r²SCAN+rVV10 predicts that Y₈Ge₃Se₃S [R3̄m, No. 166] has a bulk modulus of 73 GPa.